First-principles data

monoclinic PdLa₆Te₅ in C2/m | r2SCAN+rVV10 | distance to the convex hull 20 meV/atom | crystal binding energy relative to isolated atoms 5.18 eV per atom | D(EF) 0.52 per eV per atom | band-structure Sommerfeld coefficient γ_band 14.5 mJ/(mol K²) | mass density 6.63 g/cm3 | formation energy per atom including spin-orbit coupling -1.647 eV per atom
tetragonal CuPd₆Rh in P4/mmm | r²SCAN | distance to the convex hull 34 meV/atom | crystal binding energy relative to isolated atoms 4.24 eV per atom | D(EF) 0.96 per eV per atom | band-structure Sommerfeld coefficient γ_band 18.08 mJ/(mol K²) | mass density 11.54 g/cm3
tetragonal CuTiHf₄ in P4/mmm | r²SCAN | distance to the convex hull 62 meV/atom | crystal binding energy relative to isolated atoms 5.69 eV per atom | D(EF) 0.79 per eV per atom | band-structure Sommerfeld coefficient γ_band 11.22 mJ/(mol K²) | mass density 11.54 g/cm3 | formation energy per atom including spin-orbit coupling -0.024 eV per atom
orthorhombic Sc₅Sb₂Te₂ in Cmce | r²SCAN | distance to the convex hull 90 meV/atom | crystal binding energy relative to isolated atoms 4.38 eV per atom | D(EF) 0.82 per eV per atom | band-structure Sommerfeld coefficient γ_band 17.46 mJ/(mol K²) | mass density 5.62 g/cm3 | formation energy per atom including spin-orbit coupling -1.067 eV per atom
NiPd3Sb12 in R-3 | r2SCAN+rVV10 | distance to the convex hull 33 meV/atom | crystal binding energy relative to isolated atoms 3.44 eV per atom | D(EF) 0.56 per eV per atom | band-structure Sommerfeld coefficient γ_band 21.0 mJ/(mol K²) | mass density 7.40 g/cm3 | formation energy per atom including spin-orbit coupling -0.200 eV per atom
orthorhombic AuScSi in Pnma | r²SCAN | distance to the convex hull 17 meV/atom | crystal binding energy relative to isolated atoms 4.83 eV per atom | D(EF) 0.18 per eV per atom | band-structure Sommerfeld coefficient γ_band 1.26 mJ/(mol K²) | mass density 8.60 g/cm3 | formation energy per atom including spin-orbit coupling -0.813 eV per atom
monoclinic ordered LaSn₀.₅Si₀.₅ in P2₁/m | r²SCAN | distance to the convex hull 42 meV/atom | crystal binding energy relative to isolated atoms 4.77 eV per atom | D(EF) 0.57 per eV per atom | band-structure Sommerfeld coefficient γ_band 2.66 mJ/(mol K²) | mass density 6.05 g/cm3 | formation energy per atom including spin-orbit coupling -0.825 eV per atom
trigonal AuNiGe₂ in P3̄m1 | r²SCAN | distance to the convex hull 42 meV/atom | crystal binding energy relative to isolated atoms 4.05 eV per atom | D(EF) 0.41 per eV per atom | band-structure Sommerfeld coefficient γ_band 3.88 mJ/(mol K²) | mass density 10.28 g/cm3 | formation energy per atom including spin-orbit coupling -0.099 eV per atom
orthorhombic GaAu₃Y in Pnma | r²SCAN | distance to the convex hull 20 meV/atom | crystal binding energy relative to isolated atoms 4.08 eV per atom | D(EF) 0.38 per eV per atom | band-structure Sommerfeld coefficient γ_band 4.45 mJ/(mol K²) | mass density 12.79 g/cm3 | formation energy per atom including spin-orbit coupling -0.649 eV per atom
tetragonal AuZr₂Sb₃ in P4̄m2 | r²SCAN | distance to the convex hull 21 meV/atom | crystal binding energy relative to isolated atoms 4.36 eV per atom | D(EF) 0.49 per eV per atom | band-structure Sommerfeld coefficient γ_band 6.90 mJ/(mol K²) | mass density 8.91 g/cm3 | formation energy per atom including spin-orbit coupling -0.619 eV per atom
Eu6IO12 in R-3 | r²SCAN | distance to the convex hull 0.0 meV/atom | crystal binding energy relative to isolated atoms 5.21 eV per atom | D(EF) 0.56 per eV per atom | band-structure Sommerfeld coefficient γ_band 25.3 mJ/(mol K²) | mass density 7.32 g/cm3 | formation energy per atom including spin-orbit coupling -2.675 eV per atom
tetragonal Ga₃Cu₄Ca₂Ge in P4̄m2 | r²SCAN | distance to the convex hull 52 meV/atom | crystal binding energy relative to isolated atoms 3.55 eV per atom | D(EF) 0.36 per eV per atom | band-structure Sommerfeld coefficient γ_band 8.4 mJ/(mol K²) | mass density 5.87 g/cm3
tetragonal AlRuTi₂ in P4/mmm | r²SCAN | distance to the convex hull 92 meV/atom | crystal binding energy relative to isolated atoms 5.36 eV per atom | D(EF) 0.69 per eV per atom | band-structure Sommerfeld coefficient γ_band 6.48 mJ/(mol K²) | mass density 6.14 g/cm3
La10Ge3Se7 in C2/m | r2SCAN+rVV10 | distance to the convex hull 0.0 meV/atom | crystal binding energy relative to isolated atoms 5.64 eV per atom | D(EF) 0.38 per eV per atom | band-structure Sommerfeld coefficient γ_band 18.0 mJ/(mol K²) | mass density 6.19 g/cm3
cubic PtV₆Si in Pm3̄ | r²SCAN | distance to the convex hull 18 meV/atom | crystal binding energy relative to isolated atoms 5.28 eV per atom | D(EF) 1.41 per eV per atom | band-structure Sommerfeld coefficient γ_band 26.56 mJ/(mol K²) | mass density 8.28 g/cm3 | formation energy per atom including spin-orbit coupling -0.493 eV per atom
CaScOsO6 in P-31c | r²SCAN | distance to the convex hull 42 meV/atom | crystal binding energy relative to isolated atoms 5.81 eV per atom | D(EF) 0.33 per eV per atom | band-structure Sommerfeld coefficient γ_band 6.93 mJ/(mol K²) | mass density 5.25 g/cm3 | formation energy per atom including spin-orbit coupling -2.337 eV per atom
YTaPt6 in P4/mmm | r²SCAN | distance to the convex hull 6 meV/atom | crystal binding energy relative to isolated atoms 6.69 eV per atom | D(EF) 0.13 per eV per atom | band-structure Sommerfeld coefficient γ_band 2.40 mJ/(mol K²) | mass density 18.22 g/cm3 | formation energy per atom including spin-orbit coupling -0.892 eV per atom
orthorhombic W₄TaTi in Cmmm | r²SCAN | distance to the convex hull 14 meV/atom | crystal binding energy relative to isolated atoms 7.50 eV per atom | D(EF) 0.67 per eV per atom | band-structure Sommerfeld coefficient γ_band 9.42 mJ/(mol K²) | mass density 16.48 g/cm3 | formation energy per atom including spin-orbit coupling -0.070 eV per atom
Er6Mn23 in Fm-3m | r²SCAN | distance to the convex hull 0.0 meV/atom | D(EF) 0.43 per eV per atom | band-structure Sommerfeld coefficient γ_band 29.6 mJ/(mol K²) | mass density 7.46 g/cm3 | net magnetic moment excluding 4f moments 34.83 μB per formula unit
tetragonal ordered Hf₀.₅Ti₀.₅Zn in P4/mmm | r²SCAN | distance to the convex hull 24 meV/atom | crystal binding energy relative to isolated atoms 3.73 eV per atom | D(EF) 0.24 per eV per atom | band-structure Sommerfeld coefficient γ_band 1.12 mJ/(mol K²) | mass density 9.03 g/cm3 | formation energy per atom including spin-orbit coupling -0.230 eV per atom
rhombohedral Sc₈CO₄N₃ in R3̄m | r²SCAN | distance to the convex hull 1 meV/atom | crystal binding energy relative to isolated atoms 6.73 eV per atom | D(EF) 0.24 per eV per atom | band-structure Sommerfeld coefficient γ_band 9.3 mJ/(mol K²) | mass density 4.37 g/cm3
MgHf3Ni8 in R3m | r²SCAN | distance to the convex hull 30 meV/atom | crystal binding energy relative to isolated atoms 5.26 eV per atom | D(EF) 0.54 per eV per atom | band-structure Sommerfeld coefficient γ_band 15.2 mJ/(mol K²) | mass density 10.77 g/cm3 | formation energy per atom including spin-orbit coupling -0.432 eV per atom
monoclinic AuPtGe₃ in C2/m | r²SCAN | distance to the convex hull 68 meV/atom | crystal binding energy relative to isolated atoms 4.28 eV per atom | D(EF) 0.35 per eV per atom | band-structure Sommerfeld coefficient γ_band 4.15 mJ/(mol K²) | mass density 10.57 g/cm3 | formation energy per atom including spin-orbit coupling -0.139 eV per atom
tetragonal Rh₃TaLa₂As₄ in P4̄m2 | r²SCAN | distance to the convex hull 128 meV/atom | crystal binding energy relative to isolated atoms 5.34 eV per atom | D(EF) 0.39 per eV per atom | band-structure Sommerfeld coefficient γ_band 9.1 mJ/(mol K²) | mass density 9.20 g/cm3 | formation energy per atom including spin-orbit coupling -0.974 eV per atom
Rh6Al2B in Fm-3m | r²SCAN | distance to the convex hull 68 meV/atom | crystal binding energy relative to isolated atoms 5.67 eV per atom | D(EF) 0.62 per eV per atom | band-structure Sommerfeld coefficient γ_band 13.14 mJ/(mol K²) | mass density 9.53 g/cm3
orthorhombic Cu₄Li₅P₆ in Immm | r²SCAN | distance to the convex hull 0.0 meV/atom | crystal binding energy relative to isolated atoms 3.44 eV per atom | D(EF) 0.22 per eV per atom | band-structure Sommerfeld coefficient γ_band 7.8 mJ/(mol K²) | mass density 3.74 g/cm3
monoclinic Pu₃As₂O₂ in C2/m | r²SCAN | distance to the convex hull 1 meV/atom | crystal binding energy relative to isolated atoms 5.37 eV per atom | D(EF) 0.75 per eV per atom | band-structure Sommerfeld coefficient γ_band 12.39 mJ/(mol K²) | mass density 10.73 g/cm3 | formation energy per atom including spin-orbit coupling -2.347 eV per atom
orthorhombic SnPdBaSb in Cmcm | r2SCAN+rVV10 | distance to the convex hull 12 meV/atom | crystal binding energy relative to isolated atoms 4.10 eV per atom | D(EF) 0.41 per eV per atom | band-structure Sommerfeld coefficient γ_band 3.88 mJ/(mol K²) | mass density 7.26 g/cm3 | formation energy per atom including spin-orbit coupling -0.866 eV per atom
tetragonal Pt₈Pd in I4/mmm | r²SCAN | distance to the convex hull 5 meV/atom | crystal binding energy relative to isolated atoms 5.51 eV per atom | D(EF) 1.52 per eV per atom | band-structure Sommerfeld coefficient γ_band 32.22 mJ/(mol K²) | mass density 20.16 g/cm3 | formation energy per atom including spin-orbit coupling -0.014 eV per atom
tetragonal Bi₂Pd₂Ba in I4/mmm | r2SCAN+rVV10 | distance to the convex hull 40 meV/atom | crystal binding energy relative to isolated atoms 3.91 eV per atom | D(EF) 0.39 per eV per atom | band-structure Sommerfeld coefficient γ_band 4.55 mJ/(mol K²) | mass density 9.54 g/cm3 | formation energy per atom including spin-orbit coupling -0.631 eV per atom
SnSbTeSe2 in P21/m | r2SCAN+rVV10 | distance to the convex hull 74 meV/atom | crystal binding energy relative to isolated atoms 3.09 eV per atom | D(EF) 0.33 per eV per atom | band-structure Sommerfeld coefficient γ_band 3.85 mJ/(mol K²) | mass density 5.68 g/cm3 | formation energy per atom including spin-orbit coupling -0.243 eV per atom
monoclinic IrRh₂La₃ in C2/m | r²SCAN | distance to the convex hull 0.0 meV/atom | crystal binding energy relative to isolated atoms 5.78 eV per atom | D(EF) 0.34 per eV per atom | band-structure Sommerfeld coefficient γ_band 4.86 mJ/(mol K²) | mass density 9.07 g/cm3 | formation energy per atom including spin-orbit coupling -0.795 eV per atom